Calculated properties

crystal, symmetry, method, remark, result
a-TaGaOx (Ta:Ga = 58:42), -, r2SCAN+rVV10, a learned potential made the glass, lattice vibrational entropy at 300 K 2.42 k_B per atom; ZPE 71.8 meV/atom
Ca2 Ni1 O6 Sb1, Fm-3m, PBEsol+DMFT, -, coefficient of the T-linear term in the electronic heat capacity 9.12 mJ/(mol K²)